First-principles data

Formula	Symmetry	Method	Theoretical Hubbard-I band gap, where it vanishes or is determined by a 4f level [eV]
Al4 Ho5	P63/mcm	PBEsol with Hubbard-I f levels	0.00